Calculated properties

AgAsTeO6 [P-31c], As on Te's site | r2SCAN with HSE06 band edges (remark: further charges may be stable) | photoluminescence linewidth at 300 K for recombination of a conduction-band electron with the defect in charge state 0: 0.33 eV
Ac<sub>3</sub>Si<sub>2</sub>S<sub>8</sub>I [C2/c], S vacancy, site 8f at 0.22 0.43 0.41 | r2SCAN+rVV10 with HSE06 band edges (remark: further charges may be stable) | photoluminescence linewidth at 300 K for recombination of a conduction-band electron with the defect in charge state +2: 0.63 eV
Zn3BeO4 [Pmn21], O vacancy, site 4b at 0.22 0.68 0.6 | r2SCAN with HSE06 band edges (remark: further charges may be stable) | photoluminescence linewidth at 300 K for recombination of a conduction-band electron with the defect in charge state +1: 0.61 eV
monoclinic silver antimony sulfide [C2/c], Ag self-interstitial | r2SCAN with HSE06 band edges | spectral width of the emission at T = 300 K (h⁺ capture, initial q = -1): 0.32 eV
Cd<sub>3</sub>MgSe<sub>4</sub> [P-43m], Se self-interstitial | r2SCAN+rVV10 with HSE06 band edges | photoluminescence linewidth at 300 K for recombination of a conduction-band electron with the defect in charge state +1: 0.29 eV
periclase (magnesium oxide), Mg vacancy | HSE06 | photoluminescence linewidth at 300 K for recombination of a conduction-band electron with the defect in charge state -1: 0.73 eV
CaSi<sub>2</sub>O<sub>5</sub> [P-1], O vacancy, site 2i at 0.07 0.2 0.39 | r2SCAN with HSE06 band edges | spectral width of the emission at T = 300 K (h⁺ capture, initial q = -1): 0.88 eV
Sr<sub>3</sub>Te<sub>2</sub>S [I4/mmm], N substitutional on Te | r2SCAN+rVV10 with HSE06 band edges | photoluminescence linewidth at 300 K for recombination of a conduction-band electron with the defect in charge state 0: 0.46 eV